Calculated properties

compound	space group	method	volume of the unit cell (hexagonal axes, Z = 3) [Å³]	volume per atom [Å³]
BaCr₂O₈Rb₂	R-3m	r2SCAN meta-GGA	647.4	16.60